DFT results

Li2Cs2SeTe (space group P4mm) was studied in DFT-r2SCAN, where its cell volume equals 193.8 Å³, its number of formula units Z equals 1 and its volume per atom equals 32.30 Å³. Within r2SCAN+rVV10, AlIn3GeSiAs4 (space group Pmn21) is found to have a cell volume (20 atoms) of 508.2 Å³. Within DFT-PBEsol, Ti3Co (space group P63/mmc) is found to have a cell volume (Z = 2) of 115.8 Å³. SrLiP (space group Pnma) was studied in DFT-r2SCAN, where its cell volume (Z = 4) equals 260.2 Å³.